[r2SCAN meta-GGA] monoclinic PdAgZn3 (P21/m): width of hyperbolic range = 0.00 eV, mean interband ε2 from 800 to 2500 nm = 29